First-principles data

According to r2SCAN meta-GGA, double perovskite Sr$_{2}$AlTaO$_{6}$ (Fm$\bar{3}$m, no. 225) has a specific heat capacity at room temperature of 0.408 J/(g K).

At the r2SCAN+rVV10 level, cubic Se1 Te3 Zn4 (P$\bar{4}$3m, no. 215) shows a specific heat capacity at room temperature of 0.267 J/(g K).

At the r2SCAN+rVV10 level, antiperovskite Sr3SnO (Pm-3m) shows a specific heat capacity at room temperature of 0.304 J/(g K).

According to r2SCAN meta-GGA, wurtz-stannite AgCd$_{2}$GaS$_{4}$ has a specific heat capacity at room temperature of 0.348 J/(g K).